DFT results

With HSE06, we obtain for nitrogen on the selenium site (NSe) in gamma-GeSe₄Sr₂ (site 4b at 0.25 0.08 0.81) a charge-state transition level (+2/+1) referenced to the VBM of 0.16 eV, a charge-state transition level (+2/+1) under the CBM of 2.55 eV, a charge-state transition level (+1/0) referenced to the VBM of 0.45 eV, a charge-state transition level (+1/0) under the CBM of 2.25 eV, a charge-state transition level (0/-1) referenced to the VBM of 0.86 eV and a charge-state transition level (0/-1) under the CBM of 1.84 eV.

With HSE06, we obtain for hafnium on the zinc site (HfZn) in ZnInGaO₄ (indium gallium zinc oxide) (R3m, No. 160) (remark: further charges may be stable) a charge-state transition level (+2/+1) referenced to the VBM of 2.92 eV, a charge-state transition level (+2/+1) under the CBM of 0.11 eV, a charge-state transition level (+1/0) referenced to the VBM of 3.00 eV and a charge-state transition level (+1/0) under the CBM of 0.03 eV.

Calculations on hydrogen at an interstitial site (Hᵢ) in BaS₃ (barium trisulfide) (P4̄2₁m, No. 113) with r2SCAN+rVV10 with HSE06 band edges yield a charge-state transition level (+1/0) referenced to the VBM of 0.88 eV, a charge-state transition level (+1/0) under the CBM of 1.59 eV, a charge-state transition level (0/-1) referenced to the VBM of 1.08 eV and a charge-state transition level (0/-1) under the CBM of 1.39 eV.

With HSE06, we obtain for nickel on the zinc site (Ni_Zn) in brannerite-type zinc metavanadate (C2/m, No. 12) a charge-state transition level (+1/0) referenced to the VBM of 0.52 eV, a charge-state transition level (+1/0) under the CBM of 3.29 eV, a charge-state transition level (0/-1) referenced to the VBM of 3.51 eV and a charge-state transition level (0/-1) under the CBM of 0.30 eV.

With r2SCAN, we obtain for a vacancy–fluorine defect pair (VGe–FO) in rutile germania (remark: F_O–v_Ge(+1) can rearrange into a lower defect; the host may rearrange around F_O–v_Ge(+1); the host may rearrange around F_O–v_Ge(0); F_O–v_Ge can rearrange into a lower defect) a charge-state transition level (+1/0) referenced to the VBM of 0.15 eV.

With HSE06, we obtain for interstitial Ta in Pb2ZrTiO6 (R3m) a charge-state transition level (+4/+3) referenced to the VBM of 3.11 eV and a charge-state transition level (+4/+3) under the CBM of 0.79 eV.

Calculations on zinc at an interstitial site (Znᵢ) in melt-quenched amorphous O₆₀Al₄₀ (mean over sites) with HSE06 (remark: this method failed its lab check; a learned potential made the glass) yield a charge-state transition level (+2/+1) referenced to the VBM of 3.72 eV, a charge-state transition level (+2/+1) under the CBM of 1.74 eV, a charge-state transition level (+1/0) referenced to the VBM of 3.28 eV, a charge-state transition level (+1/0) under the CBM of 2.19 eV, a charge-state transition level (+2/0) referenced to the VBM of 3.50 eV and a charge-state transition level (+2/0) under the CBM of 1.96 eV.

Calculations on Tm on Zn's site in ZnWO3F2 (Cmcm) with DD-RSH-CAM (remark: further charges may be stable; 4f levels left out) yield a charge-state transition level (+1/0) referenced to the VBM of 5.69 eV and a charge-state transition level (+1/0) under the CBM of 1.12 eV.

With HSE06, we obtain for bismuth on the niobium site (BiNb) in melt-quenched amorphous O₇₁.₄₃Nb₂₈.₅₇ (mean over sites) (remark: this method failed its lab check; a learned potential made the glass) a charge-state transition level (+1/-2) referenced to the VBM of 1.91 eV and a charge-state transition level (+1/-2) under the CBM of 2.40 eV.

Calculations on magnesium on the scandium site (MgSc) in Cl₆Cs₂LiSc (R3̄m, No. 166) (site 3a at 0 0 0) with HSE06 (remark: further charges may be stable) yield a charge-state transition level (+1/-1) referenced to the VBM of 0.80 eV and a charge-state transition level (+1/-1) under the CBM of 4.62 eV.

With r2SCAN, we obtain for a vacancy–lanthanum defect pair (VF–LaCa) in cubic calcium fluoride a charge-state transition level (+1/0) referenced to the VBM of 6.65 eV, a charge-state transition level (0/-1) referenced to the VBM of 7.67 eV and a charge-state transition level (-1/-2) referenced to the VBM of 8.23 eV.

With r2SCAN+rVV10 with HSE06 band edges, we obtain for Al on Zn's site in Cd2ZnTe2Se (Cmc21) a charge-state transition level (+1/0) referenced to the VBM of 1.73 eV and a charge-state transition level (+1/0) under the CBM of 0.02 eV.

Calculations on Hf on Sr's site in cubic SrTiO3 (Pm-3m) with r2SCAN with HSE06 band edges (remark: further charges may be stable; The perfect crystal gains by a distortion that a defect or a carrier set off in another calculation, so it is probably unstable at 0 K, and these numbers are for the undistorted form) yield a charge-state transition level (+2/+1) referenced to the VBM of 3.33 eV, a charge-state transition level (+2/+1) under the CBM of 0.00 eV, a charge-state transition level (+1/0) referenced to the VBM of 3.34 eV and a charge-state transition level (+1/0) under the CBM of 0.00 eV.

Calculations on a germanium–germanium defect pair (GeSi–GeSi) in β-silicon nitride (P6₃/m, No. 176) with PBE0 (remark: Ge_Si–Ge_Si(-4) has rearranged away from the named sites; Ge_Si–Ge_Si(-4) may not be converged; some electrons of Ge_Si–Ge_Si(-4) may be the host's own) yield a charge-state transition level (-2/-4) referenced to the VBM of 5.93 eV.

Calculations on interstitial S in perovskite SrHfS3 (Pnma) with HSE06 (remark: further charges may be stable) yield a charge-state transition level (+4/+2) referenced to the VBM of 0.28 eV, a charge-state transition level (+4/+2) under the CBM of 2.04 eV, a charge-state transition level (+2/0) referenced to the VBM of 0.68 eV, a charge-state transition level (+2/0) under the CBM of 1.64 eV, a charge-state transition level (0/-2) referenced to the VBM of 2.21 eV and a charge-state transition level (0/-2) under the CBM of 0.11 eV.

With HSE06, we obtain for a chromium–gallium defect pair (Crᵢ–Ga_Si) in diamond cubic silicon a charge-state transition level (+1/0) referenced to the VBM of 0.26 eV and a charge-state transition level (+1/0) under the CBM of 0.88 eV.

With HSE06, we obtain for fluorine on the selenium site (FSe) in GeSe₂ (germanium diselenide) (Fdd2, No. 43) (site 16b at 0.06 0.13 0.67) a charge-state transition level (+1/0) referenced to the VBM of 1.40 eV, a charge-state transition level (+1/0) under the CBM of 1.08 eV, a charge-state transition level (0/-1) referenced to the VBM of 1.48 eV and a charge-state transition level (0/-1) under the CBM of 1.00 eV.

Calculations on gallium on the tin site (GaSn) in rutile stannic oxide (P4₂/mnm, No. 136) with HSE06 (remark: further charges may be stable) yield a charge-state transition level (+1/0) referenced to the VBM of 0.44 eV, a charge-state transition level (+1/0) under the CBM of 2.40 eV, a charge-state transition level (0/-1) referenced to the VBM of 0.70 eV and a charge-state transition level (0/-1) under the CBM of 2.14 eV.

Calculations on lithium on the beryllium site (LiBe) in chalcopyrite As₂BeSi with r2SCAN with HSE06 band edges yield a charge-state transition level (0/-1) referenced to the VBM of 0.06 eV and a charge-state transition level (0/-1) under the CBM of 1.60 eV.

Calculations on F on O's site in La3Mo4O16F (P-1) (site 2i at 0.45 0.83 0.0) with r2SCAN with HSE06 band edges yield a charge-state transition level (+1/0) referenced to the VBM of 4.00 eV, a charge-state transition level (+1/0) under the CBM of 1.09 eV, a charge-state transition level (0/-1) referenced to the VBM of 4.65 eV and a charge-state transition level (0/-1) under the CBM of 0.44 eV.

With r2SCAN with HSE06 band edges, we obtain for chlorine on the oxygen site (ClO) in Bi₂O₆Te (P2₁/c, No. 14) (site 4e at 0.26 0.78 0.1) a charge-state transition level (+1/-1) referenced to the VBM of 2.98 eV and a charge-state transition level (+1/-1) under the CBM of 1.93 eV.

With HSE06, we obtain for lead on the bismuth site (PbBi) in BiMg₂O₆P (Pnma, No. 62) a charge-state transition level (+1/0) referenced to the VBM of 0.91 eV, a charge-state transition level (+1/0) under the CBM of 4.17 eV, a charge-state transition level (0/-1) referenced to the VBM of 1.45 eV and a charge-state transition level (0/-1) under the CBM of 3.63 eV.

Calculations on oxygen on the phosphorus site (OP) in AsB₂P (P4̄m2, No. 115) with r2SCAN with HSE06 band edges yield a charge-state transition level (+1/0) referenced to the VBM of 0.53 eV and a charge-state transition level (+1/0) under the CBM of 1.28 eV.

With r2SCAN with HSE06 band edges, we obtain for W on Sb's site in Ca2ScSbO6 (P21/c) (remark: further charges may be stable) a charge-state transition level (0/-1) referenced to the VBM of 4.69 eV and a charge-state transition level (0/-1) under the CBM of 1.10 eV.